First-principles data

Task: estimate the r2SCAN+U result for NiV2Te2O10 (P-1).
Answer: net spin moment 0.0 μB per atom